{"formula": "AlGaInP₃", "sg": "P3m1, #156", "xc": "PBEsol", "conventional cell volume (6 atoms) [Å³]": 131.5, "volume per atom [Å³]": 21.92}
{"formula": "Ge4SeS3", "sg": "P1", "xc": "r2SCAN+rVV10", "conventional cell volume [Å³]": 388.3, "number of formula units Z": 2, "volume per atom [Å³]": 24.27}
{"formula": "Hg3Cu", "sg": "Pm-3m", "xc": "HSE06", "conventional cell volume (Z = 1) [Å³]": 81.26, "volume per atom [Å³]": 20.32}
{"formula": "ordered Ba₀.₅Sr₀.₅Sn₂", "sg": "P2/m, #10", "xc": "r2SCAN", "conventional cell volume (6 atoms) [Å³]": 207.1}
{"formula": "La₂P", "sg": "Fm3̄m, #225", "xc": "r2SCAN+rVV10", "conventional cell volume [Å³]": 345.7, "number of atoms in the cell": 12, "volume per atom [Å³]": 28.81}
{"formula": "Pt₂MgSi", "sg": "P6₃/mmc, #194", "xc": "r2SCAN", "conventional cell volume (8 atoms) [Å³]": 127.0, "volume per atom [Å³]": 15.88}
{"formula": "Sn₂In₃Ag₃Au₄", "sg": "R3m, #160", "xc": "r2SCAN", "conventional cell volume (hexagonal axes) [Å³]": 823.8, "number of atoms in the cell": 36, "volume per atom [Å³]": 22.88}
{"formula": "CdLiH₂", "sg": "P4/mmm, #123", "xc": "vdW-DF", "conventional cell volume [Å³]": 51.38, "number of formula units Z": 1}
{"formula": "HgPbSe₂", "sg": "P6̄m2, #187", "xc": "PBE+D3(BJ)", "conventional cell volume (Z = 2) [Å³]": 270.2, "volume per atom [Å³]": 33.77}
{"formula": "AlCuC₄N₄", "sg": "P4̄3m, #215", "xc": "MACE-MPA-0 (machine-learned potential)", "conventional cell volume (10 atoms) [Å³]": 201.9}
{"formula": "TiBaN₂", "sg": "I4̄2d, #122", "xc": "r2SCAN", "conventional cell volume [Å³]": 273.1, "number of atoms in the cell": 16, "volume per atom [Å³]": 17.07}
{"formula": "Sc₂BaB₂O₇", "sg": "R32, #155", "xc": "PBE", "conventional cell volume (hexagonal axes, 36 atoms) [Å³]": 650.8}
{"formula": "zinc-blende tantalum(III) nitride", "xc": "TPSS", "conventional cell volume [Å³]": 107.5, "number of atoms in the cell": 8, "volume per atom [Å³]": 13.43}
{"formula": "Zn₂Pt₂AgLa", "sg": "Cccm, #66", "xc": "r2SCAN", "conventional cell volume [Å³]": 443.3, "number of formula units Z": 4, "volume per atom [Å³]": 18.47}
{"formula": "Pt₃TeSe₅", "sg": "P3m1, #156", "xc": "rVV10", "conventional cell volume (Z = 1) [Å³]": 202.6, "volume per atom [Å³]": 22.51}
{"formula": "D022 TiAl3", "sg": "I4/mmm", "xc": "EAM (force field)", "remark": "doubtful: it relaxed to a cell whose proportions differ from the given one's by over 8%", "conventional cell volume [Å³]": 136.6, "number of formula units Z": 2}